| Crystal | Space group | Theory | Net magnetic moment [μB/formula unit] |
|---|---|---|---|
| magnesium germanium diphosphide | #115 | r2SCAN | 0.00 |